Calculated properties

Q: What does r2SCAN+U give for Ni2FeRhO6 (space group R3)?
A: The mean Ni on-site force constant is 237 N/m, the mean Fe on-site force constant is 205 N/m, the mean Rh on-site force constant is 521 N/m and the mean O on-site force constant is 196 N/m.

Task: estimate the r2SCAN + spin-orbit coupling result for holes in magnesium hexafluoroarsenate (Mg(AsF6)2) (space group P-1) (remark: The holes are so heavy that they may hop rather than move in bands, which the calculation assumes).
Answer: thermopower S with 1e+18 carriers/cm³ at 900 K 948 μV K⁻¹, thermopower S with 1e+19 carriers/cm³ at 900 K 750 μV K⁻¹, thermopower S with 1e+20 carriers/cm³ at 900 K 552 μV K⁻¹ and thermopower S with 1e+21 carriers/cm³ at 900 K 354 μV K⁻¹

Q: What does r2SCAN+U give for MnGa2MoO6 (space group C2/c)?
A: The elastic modulus c11 is 250 GPa, the elastic modulus c12 is 131 GPa, the elastic modulus c13 is 125 GPa, the elastic modulus c22 is 230 GPa, the elastic modulus c23 is 126 GPa and the elastic modulus c33 is 284 GPa.

Task: estimate the r2SCAN result for Sc3Pd12Al (space group P4/mmm).
Answer: (ρλ)_max (worst transport axis) 19.3 ×10⁻¹⁶ Ω m²

Q: What does HSE06 give for KCu4(PO4)3 (space group P-1)?
A: The maximum absolute site-projected moment within Cu spheres is 0.79 μB.

Q: What does r2SCAN+rVV10 give for CsCuO (space group Cmcm)?
A: The elastic modulus c44 is 5.5 GPa, the elastic modulus c55 is 4.8 GPa and the elastic modulus c66 is 6.0 GPa.

Q: What does r2SCAN+rVV10 give for cubic ZrO2 (111)/OsSb2 (110)?
A: The W_sep is 0.54 J/m², the minimum atom–atom distance between film and substrate is 2.10 Å and the potential step due to the interface dipole is -0.05 eV.

Q: What does r2SCAN give for Mg3Zr (space group P4/nmm)?
A: The Zr 4d projected DOS at the Fermi level (states/eV per Zr atom) is 0.85.